Simulation summary

Compound	Space group	Theory	Unit cell volume [Å³]	Number of formula units Z
MgAu2SiO4	P-3m1	DFT (PBE)	110.5	1